Computed values

Q: What does r²SCAN give for tetragonal As2 Ga1 Mn1 (I4̄2d)?
A: The volume of the unit cell (Z = 4) is 369.6 Å³.

Q: What does r²SCAN give for cubic Al3 As4 Ga1 (I4̄3m)?
A: The volume of the unit cell is 1462 Å³ and the number of atoms in the cell is 64.

Task: estimate the MACE-MPA-0 (machine-learned potential) result for rhombohedral B1 Hf2 O1 (R3̄m).
Answer: volume of the unit cell (hexagonal axes, 12 atoms) 158.1 Å³

Task: estimate the r²SCAN result for hexagonal perovskite BaNiO₃.
Answer: volume of the unit cell (10 atoms) 132.1 Å³

Q: What does r2SCAN+rVV10 give for tetragonal Ag1 Ba1 Bi2 Zn1 (I4̄m2)?
A: The volume of the unit cell is 289.1 Å³ and the number of formula units Z is 2.

Q: What does r²SCAN give for Mg2HgS3 (Cmc21)?
A: The volume of the unit cell (24 atoms) is 569.0 Å³ and the volume per atom is 23.71 Å³.

Q: What does PW91 give for Pt2CoCu9 (P4/mmm)?
A: The volume of the unit cell is 149.9 Å³ and the number of atoms in the cell is 12.

Task: estimate the r²SCAN result for NiIn4Nb5O20 (P2/c).
Answer: volume of the unit cell 709.2 Å³ and number of atoms in the cell 60

Q: What does HSE06+D3 give for monoclinic Li₂Ca₅(CO₃)₆·2H₂O (P2₁/c)?
A: The volume of the unit cell is 795.5 Å³, the number of atoms in the cell is 74 and the volume per atom is 10.75 Å³.

Q: What does PBEsol give for trigonal Al4 As3 In2 Sb3 (P3m1)?
A: The volume of the unit cell is 331.5 Å³, the number of atoms in the cell is 12 and the volume per atom is 27.63 Å³.

Task: estimate the r²SCAN result for tetragonal Hg1 Pd2 Pt5 (I4/mmm).
Answer: volume of the unit cell 251.2 Å³ and number of formula units Z 2

Q: What does optB88-vdW give for hcp Tl?
A: The volume of the unit cell (2 atoms) is 61.52 Å³.

Q: What does TM give for SrAuAs (P-6m2)?
A: The volume of the unit cell (Z = 1) is 73.13 Å³.

Task: estimate the r²SCAN result for NbRh5Se (P4/mmm).
Answer: volume of the unit cell (7 atoms) 105.6 Å³

Q: What does r2SCAN+SOC give for hexagonal Al1 Cu1 Lu1 (P6₃/mmc)?
A: The volume of the unit cell is 109.7 Å³ and the number of formula units Z is 2.

Q: What does r²SCAN give for orthorhombic Cd4 S3 Se1 (Pmn2₁)?
A: The volume of the unit cell (16 atoms) is 419.5 Å³.